Calculated properties

formula, space group, system, functional, remark, result
K₄AgCl₆ (potassium silver chloride), "P4/mnc, no. 128", -, HSE06, -, magnitude of the largest Ag magnetic moment within atomic spheres 0.40 Bohr magnetons; magnitude of the largest Cl magnetic moment within atomic spheres 0.14 Bohr magnetons
Ba2BiMgSe5, Cmc21, -, r²SCAN+rVV10, -, density of states at the Fermi level 0.59 per eV per atom
half-Heusler LiMgSb, -, -, AFQMC on cohesion (with the RPA's size correction), -, AFQMC cohesive energy 2.75 eV per atom; relative correlation contribution to the cohesive energy 43 %
BaNi₂(PO₄)₂, "R-3, no. 148", 600 K, r²SCAN+U, -, "κ-weighted median phonon group velocity for transport along the most conductive direction 2.3 km/s; median τ_ph (heat carriers, highest-κ direction) 2.1 ps"
FeNb3(PO4)6, R3, -, r²SCAN+U, -, electric field gradient V_zz at Fe 0.47 ×10²¹ V/m²; EFG asymmetry parameter η at the Fe site 0.00
SrAgAl intermetallic, "Pmmn, no. 59", -, r2SCAN, -, net magnetic moment μ 0.00 μ_B/atom
La₃SbN₂, "Pmmn, no. 59", -, r2SCAN, -, average phonon frequency 192 cm^-1; equivalent Debye temperature for the first phonon frequency moment 368 K; largest phonon DOS gap 57 cm^-1; energy of zero-point lattice vibrations 35.7 meV/atom; mass-specific isochoric heat capacity at 298 K 0.240 J g⁻¹ K⁻¹
NbPd5P, P4/mmm, -, r2SCAN, -, resistivity–mean free path product along the worst axis 34.5 ×10⁻¹⁶ Ω m²; transport spin polarisation 3 %
W₂MoGe₃Si₃, "Fmm2, no. 42", "Zn replacing Si (ZnSi) (next to 1 Ge, 4 Mo, 4 Si and 1 W), 1 out of 12", PBEsol, doubtful: it relaxed to a cell whose proportions differ from the given one's by over 8%, density of states N(E) averaged over approximately E_F ± 0.4 eV 0.250 states/eV per atom
TbRh₂Si₂ (terbium rhodium silicide), "I4/mmm, no. 139", "(001)-oriented surface, terminated by half a layer of Tb, with Si beneath", r2SCAN, -, E_surf 1.75 J/m²
Cs₂LiPS₄, "Fddd, no. 70", -, r²SCAN+rVV10, -, ΔE(VB1–VB2) 0.00 eV
Mg₄SSe₂Te, "C2/m, no. 12", -, HSE06, -, softest optical mode frequency at q = 0 (negative if unstable) 82.43 cm^-1